First-principles data

Q: What does Boltzmann equation in the hybrid HSE06 give for Ba2Cu2CoO2S2 in I4/mmm (remark: without scattering by spins)?
A: The lattice thermal conductivity anisotropy ratio κ_max/κ_min at 300 K (BTE, HSE06) is 2.21, the phonon thermal conductivity κ_ph in the direction where it is lowest, from the Boltzmann equation with HSE06 at 300 K is 1.22 W/m·K and the average lattice thermal conductivity at 300 K (HSE06) is 2.21 W/m·K.

Task: estimate the r2SCAN meta-GGA result for In₄LaSr₃ in #123.
Answer: ΔE_f -0.56 eV/atom

Task: estimate the r2SCAN+SOC result for Fr2SbF8 in C2/m.
Answer: magnetic anisotropy constant K 0.061 MJ/m³ and E_MAE 0.052 meV per magnetic atom

Task: estimate the r2SCAN+rVV10 result for Au₂Bi₄LaY in #99.
Answer: width of the hyperbolic frequency range 0.00 eV and average imaginary part of the interband relative permittivity (800–2500 nm) 34

Task: estimate the r2SCAN meta-GGA result for HfIrMoNb in #216.
Answer: position of the reflectivity dip 600 nm and dip reflectance 56 %

Task: estimate the r2SCAN+rVV10 result for BaGeS3 in P21/c.
Answer: ΔE_f -1.32 eV/atom

Task: estimate the r2SCAN meta-GGA result for chalcopyrite cadmium germanium diarsenide.
Answer: volume per atom 25.3 A^3/atom

Q: What does r2SCAN meta-GGA give for AgMnSe₄Zn₂ in #121?
A: The volume per atom is 23.9 A^3/atom.

Q: What does HSE06 hybrid DFT give for chalcopyrite CdSnAs2 in I-42d?
A: The computed largest energy gap near the Fermi level is 0.209 eV and the computed occupied-unoccupied gap is 0.209 eV.
When it is measured, the band gap is 0.26 eV (chalcopyrite, 298 K).

Q: What does r2SCAN+rVV10 with HSE06 band edges give for Sb substituting for Sn (Sb(Sn)) in Se₈Sn₃Te in #166?
A: The number of unpaired electrons (q = +1) is 0.00, the number of unpaired electrons (q = 0) is 1 and the number of unpaired electrons (q = -1) is 0.00.

Task: estimate the r2SCAN meta-GGA result for Fe₂RhTi in #216.
Answer: DOS(E_F) 0.35 per eV per atom

Task: estimate the r2SCAN meta-GGA result for Gd₃NbO₇ in #2.
Answer: r.m.s. amplitude of vibration of gadolinium parallel to the a axis at 298 K 0.066 Å, rms displacement of Gd along the b axis at 298 K 0.069 Å, root mean square atomic displacement (Gd, ∥ c, 298 K) 0.072 Å, r.m.s. amplitude of vibration of niobium parallel to the a axis at 298 K 0.057 Å, rms displacement of Nb along the b axis at 298 K 0.064 Å and root mean square atomic displacement (Nb, ∥ c, 298 K) 0.071 Å

Task: estimate the r2SCAN meta-GGA result for CGaHf₂ in #194.
Answer: stiffness matrix element C11 315 GPa, stiffness matrix element C12 74.3 GPa, stiffness matrix element C13 76.8 GPa, stiffness matrix element C33 269 GPa and stiffness matrix element C44 104 GPa

Task: estimate the r2SCAN with spin-orbit coupling, self-consistent result for GaIr₂Mn₇Os₂ in #119.
Answer: MCA constant K from self-consistent r2SCAN calculations 0.75 MJ/m³ and MAE per magnetic atom (r2SCAN, self-consistent) 0.106 meV

Task: estimate the r2SCAN meta-GGA result for CaTaO2N in Pmc21.
Answer: temperature derivative of the valence band maximum energy at 300 K without thermal expansion 0.26 meV/K, VBM ZPR (fixed lattice) 218 meV and electron–phonon renormalisation of the valence band maximum at 300 K with fixed lattice parameters 263 meV

Q: What does HSE06 hybrid DFT give for an O–Si defect pair (O(N)–Si(N)) in β-trisilicon tetranitride (remark: some electrons of O_N–Si_N(-4) may be the host's own; O_N–Si_N(-4) may not be converged)?
A: The metastable charge-state transition level (−3/−4) referenced to the VBM is 5.02 eV and the metastable charge-state transition level (−3/−4) under the CBM is 0.75 eV.

Q: What does r2SCAN meta-GGA give for LiRuAl2 in Fm-3m?
A: The volume per atom is 13.4 A^3/atom.

Task: estimate the r2SCAN meta-GGA result for InNSc₂ in #166.
Answer: real part of the relative permittivity at 633 nm 3.4 and imaginary relative permittivity (2nk) at 633 nm 13

Task: estimate the r2SCAN meta-GGA result for AgLi₂Np₃S₈ in #160.
Answer: formation energy relative to the convex hull 65 meV/atom, cohesion energy 4.55 eV/atom, mass per unit volume 5.36 g cm⁻³ and E_form (SOC) -1.498 eV/atom

Q: What does r2SCAN+rVV10 with HSE06 band edges give for strontium titanate (110) [Pm3̄m]/La₂TiO₅(100) [Pnma], lattice match 3?
A: The valence-band edge of the film above that of the substrate is 0.266 eV and the conduction-band edge of the film above that of the substrate is -1.49 eV.

Task: estimate the r2SCAN meta-GGA result for Y3Ag2 in I4/mmm.
Answer: stiffness matrix element C11 102 GPa, stiffness matrix element C12 40.7 GPa, stiffness matrix element C13 43.5 GPa, stiffness matrix element C33 96.0 GPa, stiffness matrix element C44 35.8 GPa and stiffness matrix element C66 32.3 GPa

Q: What does r2SCAN meta-GGA give for Au₃Ca₄Sb in #139 (remark: metallic, and in good metals electrons carry most of the heat)?
A: The B/G is 2.03, the compressional wave velocity is 3.44 km s⁻¹, the transverse sound velocity is 1.87 km s⁻¹, the mean sound speed is 2.09 km s⁻¹, the T_D is 213 K and the glass limit of κ_lat is 0.47 W/m·K.

Q: What does HSE06+SOC give for the gallium antimonide–Mg₀.₃₁₂₅Zn₀.₆₈₇₅Te heterointerface, (110) orientation, at the in-plane lattice constant of GaSb?
A: The valence-band edge of the first layer above that of the second layer is 0.963 eV, the computed E_g(first layer) is 0.593 eV and the computed E_g(second layer) is 2.213 eV.

Task: estimate the r2SCANh result for double perovskite strontium aluminum niobate.
Answer: total magnetic moment per atom 0.00 μB/atom

Task: estimate the r2SCAN meta-GGA result for NbFeB in P-62m.
Answer: total magnetic moment per atom 0.12 μB/atom

Q: What does GGA-PBEsol give for Mo2CoP in Amm2 (on the lattice of Ta2CoP)?
A: The N(E) within ~0.2 eV of E_F is 0.394 states/eV per atom, the Fermi-surface average of v_F is 2.255 10⁵ m/s, the direction-averaged Drude plasma frequency is 1.974 eV and the ρ_0λ averaged over transport directions is 41.92 10⁻¹⁶ Ω m².

Task: estimate the r2SCAN meta-GGA result for FeIr₂Pt in #119.
Answer: mean Fe Bader volume 9.2 Å³, mean Ir Bader volume 15.6 Å³ and mean Pt Bader volume 15.8 Å³

Q: What does r2SCAN+rVV10 give for P-6m2 LiPd(10-10) on I-42d ZnCN2(110)?
A: The shortest interatomic distance across the interface is 2.01 Å and the interfacial dipole shift is -0.591 eV.

Q: What does r2SCAN meta-GGA give for TiTaIn2 in P4/mmm?
A: The EFG V_zz (Ti) is 3.41 ×10²¹ V/m², the quadrupole asymmetry parameter for titanium is 0.00, the Ti quadrupolar coupling constant C_Q (absolute value) is 20.4 MHz, the position of the highest-frequency peak in the titanium NQR spectrum is 4.37 MHz, the EFG V_zz (Ta) is 20.2 ×10²¹ V/m² and the quadrupole asymmetry parameter for tantalum is 0.00.

Q: What does r2SCAN meta-GGA give for CaZn2GaAl in I-4m2?
A: The calcium 3d density of states at the Fermi energy per eV per calcium atom is 0.37, the zinc 3d density of states at the Fermi energy per eV per zinc atom is 0.010, the gallium 4s density of states at the Fermi energy per eV per gallium atom is 0.035, the gallium 4p density of states at the Fermi energy per eV per gallium atom is 0.41 and the aluminum 3p density of states at the Fermi energy per eV per aluminum atom is 0.36.

Task: estimate the PET-OMat-S (machine-learned potential) result for AsBi₃La₆Sb₂ in #5.
Answer: ΔE_f -1.18 eV/atom

Task: estimate the r2SCAN+rVV10 result for Cd₂I₈Np in #12.
Answer: magnitude of the Np spin magnetic moment with spin-orbit coupling 3.05 μB